We ran r2SCAN on Pt₂Ni₇ (P6̄2m) and found that its conventional cell volume is 108.1 Å³ and its number of formula units Z is 1.
When AuYSi (P6₃mc) is calculated with PBE, the volume of the conventional unit cell is 124.5 Å³, the number of formula units Z is 2 and the volume per atom is 20.75 Å³.
We ran r²SCAN+D3(BJ)-ATM on Ag₄LiBr₅ (I4/m) and found that its volume of the unit cell (Z = 2) is 465.5 Å³ and its volume per atom is 23.28 Å³.
We ran r²SCAN+rVV10 on Pb₂BrF₃ (P3̄m1) and found that its unit cell volume (6 atoms) is 113.3 Å³ and its volume per atom is 18.88 Å³.
We ran r²SCAN+D3(BJ)-ATM on Pt₃S₂Se₄ (P3m1) (remark: doubtful: it relaxed to a cell whose proportions differ from the given one's by over 8%) and found that its volume of the conventional unit cell is 185.8 Å³ and its number of atoms in the cell is 9.
We ran MS2 on Sn₂TiSc₃N₂ (P3m1) and found that its unit cell volume (Z = 1) is 129.3 Å³.
When Sn2Pb5Si (P3m1) is calculated with PBEsol, the cell volume V (8 atoms) is 291.9 Å³.
When urea (CH₄N₂O) is calculated with HSE06+D3, the volume of the unit cell (16 atoms) is 142.0 Å³.